Computed values

Y4SnCBi (Cmcm) by r2SCAN → electric field gradient V_zz at Sn -7.14 ×10²¹ V/m², EFG asymmetry parameter η at the Sn site 0.04, electric field gradient V_zz at C 0.73 ×10²¹ V/m², EFG asymmetry parameter η at the C site 0.04, electric field gradient V_zz at Bi -17.4 ×10²¹ V/m², EFG asymmetry parameter η at the Bi site 0.12
BaPdAg2In4 (R-3m) by BLYP (remark: doubtful: it includes the strain energy of another functional's geometry) → E_form -0.22 eV/atom
CaScMg2Pd4 (R-3m) by r2SCAN → spectral width of the indefinite-permittivity range 0.00 eV, absorptive part ε_2 of the interband dielectric function averaged from 800 to 2500 nm 25
NH4La(SO4)2 (P21/m) by HSE06 → high-frequency dielectric constant ε_∞ 2.60, optical index n 1.61, birefringence δ 0.030, sub-bandgap reflectance 0.055, electronic polarizability 14.8 Å³ per formula unit [expt.: NH4La(SO4)2 (phase not stated): refractive index = 1.655 (least principal value)]
cubic ScF3, Hf_Sc defect by r2SCAN with HSE06 band edges (remark: further charges may be stable) → E_ZPL (hole capture, initial charge 0) 7.48 eV, structural relaxation energy after a defect of charge 0 captures a hole 1.46 eV, average phonon energy for hole capture in charge state 0 79 meV, lower bound on the electron–phonon coupling strength (Huang–Rhys S) for hole capture at defect charge 0 18.7, classical NMP hole-capture barrier (initial charge state 0) 6.17 eV, free-to-bound emission peak (radiative hole capture, initial q = 0) 6.01 eV
Li3AuHg2In3 (P-62m) by r2SCAN → reflectivity (450 nm) 68 %, reflectivity (550 nm) 67 %, reflectivity (633 nm) 62 %, reflectivity (650 nm) 63 %
Ba2Bi (P4/nmm) by HSE06 → calculated direct band gap 0.65 eV, calculated band gap including spin-orbit coupling 0.31 eV
Zr2TiSi2 (P4/mbm) by r2SCAN → elastic constant C11 260 GPa, elastic constant C12 80.5 GPa, elastic constant C13 89.2 GPa, elastic constant C33 224 GPa, elastic constant C44 127 GPa, elastic constant C66 91.4 GPa
CdZn4Se5 (R3m) by r2SCAN (remark: signs depend on the cell's orientation) → ionic contribution to the Pockels coefficient r33 -0.29 pm/V, ionic contribution to the Pockels coefficient r22 0.32 pm/V, ionic contribution to the Pockels coefficient r51 0.24 pm/V, ionic contribution to the Pockels coefficient r13 0.09 pm/V
CeSc2WO8 (Cmmm) by HSE06 → calculated direct band gap 3.63 eV, calculated band gap including spin-orbit coupling 3.56 eV, calculated E_g^dir (with SOC) 3.56 eV
Ba4TiAs4 (P-43n), (100) face, 4 Ba (out of Ba4As2) termination above 2 Ba, 2 As, 4 As and 3 Ti and, on the other side, 2 Ba termination above 2 As (out of Ba4As2) and Ti by r2SCAN+rVV10 → mean surface energy γ 0.78 J m-2, empty surface state depth below E_C 0.35 eV, average of the principal surface stresses (mean of both faces, tension positive) 0.2 N/m
La2NiP2 (P63/mmc) by r2SCAN → L* 70, colour parameter a* 3, b* coordinate in CIELAB colour space 10, C* (CIELAB color) 11